First-principles data

MnPd3Ga2 (P4/mmm); r²SCAN + SOC; magnetic anisotropy constant -0.22 MJ/m³; magnetic anisotropy energy -0.12 meV per magnetic atom
V4GaAl3 (C2/m); r²SCAN + SOC; magnetic anisotropy constant 0.27 MJ/m³; magnetic anisotropy energy 0.049 meV per magnetic atom
Fe7Ir (P4/mmm); r²SCAN + SOC; magnetic anisotropy constant -4.17 MJ/m³; magnetic anisotropy energy -0.36 meV per magnetic atom; spin magnetisation 2.37 T
MnSe2 (R-3m); r²SCAN + SOC; magnetic anisotropy constant 0.97 MJ/m³; magnetic anisotropy energy 0.39 meV per magnetic atom; magnetic anisotropy field 4.5 T; magnetic hardness parameter 2.03; bound on the energy product 59 kJ/m³; spin magnetisation 0.54 T [measured: MnSe2 (P-3m1): saturation moment per atom = 1.3 μB (monolayer, film, approximate, MBE-grown on GaSe-seeded GaAs)]
Y₂MgCrO₆ (P1̄); r²SCAN + SOC; magnetic anisotropy constant 0.029 MJ/m³; magnetic anisotropy energy 0.020 meV per magnetic atom
TlMnO3 (C2/c); r²SCAN + SOC; magnetic anisotropy constant 0.82 MJ/m³; magnetic anisotropy energy 0.30 meV per magnetic atom
CrSnSe3 (P21/m); r²SCAN + SOC; magnetic anisotropy constant 0.25 MJ/m³
MnPt4Cu3 (I4/mmm); r²SCAN + SOC; magnetic anisotropy constant 0.62 MJ/m³; magnetic anisotropy energy 0.42 meV per magnetic atom
MnAu₅Sb (P4/mmm); r²SCAN + SOC; magnetic anisotropy constant 0.83 MJ/m³; magnetic anisotropy energy 0.71 meV per magnetic atom
Cs₂NiIrO₆ (P3̄m1); r²SCAN + SOC; magnetic anisotropy constant -15.1 MJ/m³; magnetic anisotropy energy -17 meV per magnetic atom
FeCoRh (I4mm); r²SCAN + SOC; magnetic anisotropy constant -1.04 MJ/m³; magnetic anisotropy energy -0.12 meV per magnetic atom; spin magnetisation 1.86 T
WMnCo₂ (P4/mmm); r²SCAN + SOC; magnetic anisotropy constant 5.53 MJ/m³; magnetic anisotropy energy 0.59 meV per magnetic atom; magnetic anisotropy field 9.1 T; magnetic hardness parameter 1.72; bound on the energy product 466 kJ/m³; spin magnetisation 1.53 T